Calculated properties

Calculations on Y2PtAg (Fm-3m) with r²SCAN yield a unit cell volume of 355.4 Å³ and a number of atoms in the cell of 16.
Calculations on CoNi2Ru2Si10 (R3m) with PBEsol yield a unit cell volume (hexagonal axes, Z = 3) of 610.9 Å³.